## Co3MnO8 in R-3m, #166, absolute temperature 600 K
r2SCAN+U+rVV10 results
lattice thermal conductivity within one 100 nm grain (a): 44 W/(m K)
lattice thermal conductivity within one 100 nm grain (b): 44 W/(m K)
lattice thermal conductivity within one 100 nm grain (c): 1.4 W/(m K)

## olivine Mg2GeO4, absolute temperature 300 K
r2SCAN results
median free path (heat carriers): 34 nm
median speed (heat carriers): 4.0 km/s
median lifetime (heat carriers): 8.0 ps

## C16H12BrNO2 in P-1, #2
r2SCAN+rVV10 shifted to the HSE06 gap results
refractive index at long wavelengths: 1.85
electronic permittivity: 3.41
refractive index at 589 nm: 1.91
birefringence at long wavelengths: 0.405
birefringence at 589 nm: 0.496
Abbe number: 15

## Bi3Zn2Ta3O14 in R-3m, #166
r2SCAN results
electrons per atom (filled shells, Bi 6s): 1.9
band centre from the valence band top (filled shells, Bi 6s): -8.30 eV
electrons per atom (filled shells, Bi 6p): 1.2
band centre from the valence band top (filled shells, Bi 6p): -3.80 eV
electrons per atom (filled shells, Zn 3d): 9.9
band centre from the valence band top (filled shells, Zn 3d): -4.72 eV

## TlBa2(OH)7 in C2/c, #15
r2SCAN results
electronic permittivity: 3.04
ionic permittivity: 8.70
refractive index: 1.74
birefringence: 0.035
reflectance below the gap: 0.073
electronic polarisability: 19.6 Å³ per formula unit

## Cu3Be(102) slab in P4/mmm, #123
r2SCAN results
surface energy: 1.8 J/m2

## Sc2TiZn6 in P6/mmm, (10-10) surface, 6.4 Å film
PBEsol+DMFT results
largest lasting moment of a d shell in the paramagnet: 0.879 μB
largest instantaneous moment of a d shell: 1.919 μB
mass enhancement of the quasiparticles: 1.293

## Rb3BAs2 in C2/c
r2SCAN + SOC results
undoped Seebeck coefficient (best conducting, 900 K): -944 μV/K
undoped Seebeck coefficient (second, 900 K): -751 μV/K
undoped Seebeck coefficient (third, 900 K): -642 μV/K